Compound, Symmetry, System, Theory, Remark, Result
SrRuO3, P21/m, -, r²SCAN, -, C46 6.6 GPa
La5Sb38As5, P4/mmm, no spin, r2SCAN+rVV10, -, D_calc 6.73 g/cm^3; cohesive energy (E_coh) 3.30 eV per atom; total DOS at the Fermi energy 0.39 per eV per atom
Ga3NP2, P63mc, -, GGA-PBEsol, -, V/N 17.1 A^3/atom
Ta2Ru3Pd3, Pmmm, -, r²SCAN, -, C_abs/V of a small sphere in water (400–700 nm) 7.5 μm²/μm³; C_abs/V of a small sphere in water (700–1350 nm) 3.4 μm²/μm³
Hf3Te2, I4/mmm, -, vdW-DF-cx, -, V/N 23.9 A^3/atom
zinc-blende MgSe, -, "Mg interstitial, in the growth that favours it most", r2SCAN+rVV10 with HSE06 band edges, further charges may be stable, formation energy E_f of the defect with charge +2 for a Fermi level at the top of the valence band -3.50 eV
SrCa3Mg8, R3m, -, r²SCAN, -, Bader volume averaged over Sr sites 23.9 Å^3; Bader volume averaged over Ca sites 18.5 Å^3; Bader volume averaged over Mg sites 33.7 Å^3
R-3m Bi(0001) on Pm-3m BaMoO3(110), -, -, r2SCAN+rVV10, -, ideal work of separation (W_sep) 0.455 J m⁻²; shortest film–substrate distance 3.09 Å; work function of the film minus that of the substrate 0.758 eV
YMn2Ge2, I4/mmm, "(103) surface, ending in Mn over Ge", r²SCAN, -, isotropic surface stress f (tensile positive) 1.2 N/m
BaPH, R3m, -, PET-MAD-S 1.6 (machine-learned potential), -, G_VRH 21.70 GPa; isotropic Young's modulus in the Voigt–Reuss–Hill (VRH) scheme 54.18 GPa; elastic stiffness c11 67.19 GPa; elastic stiffness c12 22.94 GPa; elastic stiffness c13 23.45 GPa; elastic stiffness c33 51.46 GPa
SnCdSeTe, P63mc, -, LDA, -, V/N 30.5 A^3/atom
amorphous SiO2/predominantly crystalline HfO2 with an oxide layer of 75% indium and 25% lanthanum, -, -, r²SCAN, a learned potential made the glass, gate threshold voltage shift -0.252 V; increase in stack thickness 2.495 Å; energy per cation relative to the crystalline oxide 0.104 eV
C13H9ClO2, P-1, -, r2SCAN+rVV10, -, mean Bader effective charge QB of C 0.15 e; mean Bader effective charge QB of H 0.08 e; mean Bader effective charge QB of O -1.21 e; mean Bader effective charge QB of Cl -0.26 e
Cr2Te2BrCl, Pmm2, -, r2SCAN+rVV10, -, rms vibrational amplitude of Br in the a direction at 298 K 0.101 Å; rms displacement u_rms of Br along [010] at T = 298 K 0.157 Å; root-mean-square displacement of bromine along the c axis at 298 K 0.102 Å; rms vibrational amplitude of Cl in the a direction at 298 K 0.104 Å; rms displacement u_rms of Cl along [010] at T = 298 K 0.147 Å; root-mean-square displacement of chlorine along the c axis at 298 K 0.107 Å
1T-ZrTe2, P-3m1, "Pb substituting for Zr, 1 in 9", rVV10, -, substitution energy E_sub 2.73 eV
GaPoBr, Pnnm, -, r2SCAN+rVV10 shifted to the HSE06 gap, -, theoretical optical absorption onset relative to Eg 0.04 eV; direct absorption onset at α = 10 μm⁻¹ 2.85 eV; α_direct at λ = 589 nm 1.2 per μm; η_max of an ideal 0.5 μm thick solar cell (direct transitions only) 19.9 %
V4MoW3, Fmmm, -, r²SCAN, -, "near-Fermi-level density of states (DOS, window half-width ≈ 0.4 eV) 0.912 states/eV per atom; highest Γ-point phonon frequency of the simulation cell 311.1 cm^-1; alloy formation enthalpy from the Cmmm parent compounds VMo and VW 1.036 meV/atom"
ZnAlMoO4, Cmcm, -, r2SCAN+U, -, per-atom electron population of the occupied O(2p) states 5.2; DOS-weighted average of E − E_VBM over occupied O 2p states -4.15 eV
melilite-type Ba2ZnGe2O7, -, -, r²SCAN, -, electron effective mass in the ab plane 0.38 m_e; electron effective mass along c 0.44 m_e
P-Cu2WS4, -, at 600 K, r2SCAN+rVV10, -, phonon frequency below which 50% of the heat is carried 43 cm^-1; phonon frequency below which 90% of the heat is carried 108 cm^-1
TaVO5, Pnma, conduction-band electrons, r2SCAN with spin–orbit coupling, -, (S²σ/τ)_max at T = 300 K subject to abs(S) ≥ 100 μV/K 4.6 ×10¹⁰ W/(m K² s)
RbGe2N3, Cmc21, -, r²SCAN, -, "m*h,a 0.90 m_e; m*h,∥c 2.2 m_e; hole effective mass along the b axis 3.6 m_e"
NbO2(100)/MoSe2(0001) stack, -, -, r2SCAN+rVV10, -, ideal work of separation (W_sep) 0.31 J m⁻²; shortest film–substrate distance 3.00 Å; dipole potential step across the interface -0.10 eV
Li3Cr2(PO4)2F2, P-1, -, r2SCAN+U, -, V/N 10.6 A^3/atom